Simulation summary

At the r²SCAN+rVV10 level, tetragonal BiThSb (#139) shows a ρλ product of 23.9 10⁻¹⁶ Ω m², a best-axis ρλ product of 19.7 10⁻¹⁶ Ω m², a highest ρλ among the transport axes of 41.8 10⁻¹⁶ Ω m² and a current spin polarisation (positive for majority spin) of 0.00 %.